| compound | space group | theory | computed smallest direct gap [eV] | hole mass (harmonic mean over directions) [m_e] |
|---|---|---|---|---|
| Na3Ba3Sb2Bi | P-62m | HSE06 | 1.247 | 0.267 |